r²SCAN predicts that LaAu<sub>2</sub>Ge<sub>2</sub> (#139) has a modulus of elasticity in shear of 37.6 GPa, a tensile modulus of 100 GPa, a Poisson's ratio of 0.33, a density of 10.7 g/cm^3, a bulk modulus B of 99.4 GPa and a universal anisotropy index (5G_V/G<sub>R</sub> + K<sub>V</sub>/K<sub>R</sub> − 6) of 0.50.
r2SCAN+rVV10 gives Fe2TaTe3 (P21/m) (remark: metallic, and in good metals electrons carry most of the heat) a Pugh's ductility index (B/G) of 1.51, a longitudinal wave speed c<sub>L</sub> of 2.80 km/s, a transverse speed of sound of 1.66 km/s, a v<sub>m</sub> of 1.84 km/s, a θ<sub>Debye</sub> of 190 K and an amorphous limit of the lattice thermal conductivity of 0.41 W/(m·K).
r²SCAN gives Pd<sub>2</sub>In<sub>2</sub>Al (#164) a product of resistivity and electron mean free path along the least favourable axis of 18.5 ×10⁻¹⁶ Ω m².
r²SCAN predicts that Sr<sub>2</sub>NiPd<sub>4</sub>Sn<sub>3</sub> (#115) has a log-log slope of magnetic moment versus volume of 4.30 and a bulk modulus B of 78.4 GPa.
r2SCAN+U gives a neutral O monovacancy in Fe<sub>2</sub>(SeO<sub>3</sub>)<sub>3</sub> (#176) (Wyckoff 12i, x = 0.18, y = 0.76, z = 0.57, oxygen-rich growth) a change in total magnetization of 0.0 μB.
r²SCAN predicts that CsCuNpS<sub>3</sub> (#63) (remark: the magnetic order is undecided) has a largest atomic magnetic moment of 2.98 μB and a magnetization of 0.22 T.
r²SCAN gives Ca<sub>2</sub>TaIr<sub>4</sub>Si<sub>3</sub> (#115) a K<sub>0</sub> of 161 GPa.
r2SCAN + SOC predicts that C<sub>9</sub>H<sub>13</sub>N<sub>3</sub>O (#2) has a spin splitting of the valence band of 0.00 meV, a valence-band spin-splitting coefficient α of 0.00 eV Å, a CB spin splitting of 0.00 meV and a conduction-band spin-splitting constant α of 0.00 eV Å.
HSE06 gives C<sub>14</sub>H<sub>26</sub>NiO<sub>6</sub> (#2) (remark: doubtful: it includes the strain energy of another functional's geometry) a heat of formation of -0.4 eV per atom.
B3PW91 gives Cu<sub>2</sub>GaBTe<sub>4</sub> (#82) (-1% [100] uniaxial strain) a calculated band gap E<sub>g</sub> of 1.9 eV.
r2SCAN+rVV10 predicts that Tl<sub>2</sub>InPaCl<sub>8</sub> (#10) has a hull distance of 100 meV/atom, an E<sub>coh</sub> of 3.67 eV per atom, a density of 4.41 g/cm^3 and a ΔH<sub>f</sub> (incl. SOC) of -1.591 eV per atom.
r2SCAN+rVV10 gives CaSn<sub>2</sub>S<sub>4</sub> (#62) a modulus of elasticity in shear of 15.9 GPa, a tensile modulus of 42.3 GPa, a Poisson's ratio of 0.33, a density of 3.56 g/cm^3, a bulk modulus B of 41.7 GPa and a universal anisotropy index (5G_V/G<sub>R</sub> + K<sub>V</sub>/K<sub>R</sub> − 6) of 0.28.